Computed values

IrRh2Ni2 (C2/m, no. 12)
functional: LDA
unit cell volume (Z = 2): 121.4 Å³

GaSr2O4 (I4/mmm, no. 139)
functional: HSE06
unit-cell volume (Z = 2): 191.0 Å³

Al2FeVHf2 (Amm2, no. 38)
functional: r²SCAN
unit cell volume (Z = 4): 392.2 Å³
volume per atom: 16.34 Å³

Mg11As4Se5 (I-4m2, no. 119)
functional: r²SCANh
unit cell volume: 998.8 Å³
number of atoms in the cell: 40